Simulation summary

cubic Mo₄Cr₃WMn₄In₄ (P4̄3m)
functional: r²SCAN
remark: doubtful; another spin order may be lower
net moment: 20.71 μB/formula unit

CaY2ZrO6 (R3)
functional: r²SCAN
magnetic moment: 0.00 μB/formula unit

orthorhombic Ba₂IrGa (Pnma)
functional: r²SCAN
total magnetic moment per formula unit: 0.00 μB

monoclinic HgPdF₄ (P2₁/c)
functional: r²SCAN
net moment: 0.00 μB per formula unit

tetragonal Ba₄CaMg (P4/mmm)
functional: r²SCAN
net magnetic moment per formula unit: 0.00 μB

orthorhombic Cs₂CaCl₄ (Pnma)
functional: r²SCAN
total magnetic moment: 0.00 μB per formula unit

monoclinic manganese iron cyclotetraphosphate (MnFeP₄O₁₂) (C2/c)
functional: r2SCAN+U
net magnetic moment: 0.00 μB/formula unit

Ti4H5 (R-3m)
functional: r²SCAN
total spin moment: 0.00 μB/formula unit

Ba2HfNbC2ON (Pmma)
functional: r²SCAN
total magnetic moment: 0.00 μB/formula unit

monoclinic Hf₄VS₈Se₂ (Cm)
functional: rVV10
remark: another spin order may be lower
total magnetic moment: 1.01 μB/formula unit

cubic CrRu₂Ga (Fm3̄m)
functional: SCAN
remark: other calculations of this phase find no net moment
total spin moment per formula unit: 1.24 μB

tetragonal TiAg₂Al (P4/mmm)
functional: r2SCAN+rVV10
remark: another spin order may be lower
net moment: 1.22 μB per formula unit

orthorhombic ScPd₃Zn₂ (Cmmm)
functional: r²SCAN
magnetic moment: 0.00 μB/formula unit

monoclinic LaPu₂O₆ (Cm)
functional: r2SCAN+U
total spin moment per formula unit: 7.00 μB

hexagonal VNbS₄ (P6̄m2)
functional: r²SCAN
remark: doubtful; another spin order may be lower
magnetic moment: 0.97 μB per formula unit

rhombohedral magnesium zirconate (MgZrO₃) (R3̄)
functional: r²SCAN
magnetic moment: 0.00 μB/formula unit